{"formula": "Br6CGa4O", "sg": "R3m, No. 160", "case": "under 1 GPa pressure", "xc": "DD-r²SCANH+SOC", "computed smallest direct gap [eV]": 4.001}
{"formula": "I3NbTe", "sg": "P2/c, No. 13", "xc": "r²SCAN+rVV10", "gap slope with pressure [meV/GPa]": -63.1, "computed gap slope with log volume [eV]": 1.00, "computed least direct gap slope with log volume [eV]": 0.94, "hydrostatic bulk modulus [GPa]": 15.8}
{"formula": "LiNbO3-type ZnSnO3", "sg": "R3c", "case": "interstitial H", "xc": "the study of a defect (r²SCAN, against HSE06's band edges)", "defect's formation energy in mid-gap, under the growth that favours it [eV]": -0.35}
{"formula": "C3Cr2Nb2", "sg": "C2/m, No. 12", "xc": "GGA-PBEsol", "net magnetic moment [μB per atom]": 0.00}
{"formula": "BaP5", "sg": "P2_1/m, No. 11", "xc": "r²SCAN+rVV10", "mean Bader charge (Ba) [e]": 1.40, "mean Bader charge (P) [e]": -0.28}
{"formula": "N2TeZr2", "sg": "P6_3/mmc, No. 194", "case": "(0001) in-plane biaxial strain of -1%", "xc": "PET-MAD-S 1.6 (machine-learned potential)", "lowest optical phonon at the zone centre (negative if imaginary) [cm⁻¹]": 63.14}
{"formula": "Ba2InPPd6", "sg": "R-3m, No. 166", "xc": "r²SCAN", "sunlight absorbed by an opaque piece [%]": 48, "daylight through a 10 nm film [%]": 27, "width of hyperbolic range [eV]": 0.00, "mean interband ε2 from 800 to 2500 nm": 31}
{"formula": "amorphous Si-N-O (40 at.% N and 20 at.% O, balance Si)", "case": "zirconium dopant on a silicon site, arithmetic mean over sites", "xc": "HSE", "remark": "this method failed its lab check in oxides; a learned potential made the glass; the carrier often lies away from the defect", "transition level above valence band (+1/0) [eV]": 0.50, "transition level below conduction band (+1/0) [eV]": 4.18}
{"formula": "As2Cr", "sg": "Pnn2, No. 34", "xc": "r²SCAN", "largest spin moment on one atom [μB]": 2.621}
{"formula": "Ni9VY2", "sg": "P4/mmm, No. 123", "xc": "r²SCAN", "formation energy [eV per atom]": -0.17}
{"formula": "Ca4IrO6", "sg": "R-3c, No. 167", "case": "T = 600 K", "xc": "r²SCAN", "lattice thermal conductivity [W/(m K)]": 2.2, "isotopically pure lattice thermal conductivity [W/(m K)]": 2.2, "lattice thermal conductivity in 100 nm grains [W/(m K)]": 2.0, "lattice thermal diffusivity [mm²/s]": 0.71, "isochoric heat capacity [MJ/(m³ K)]": 3.09, "heat capacity weighted anharmonic linewidth percent of frequency": 5.4}
{"formula": "H6Na2Pd", "sg": "Fm-3m, No. 225", "case": "+2% strain applied along the [001] axis", "xc": "r²SCAN+D3(BJ)", "remark": "without LO-TO splitting", "highest zone-center phonon frequency [cm⁻¹]": 2011}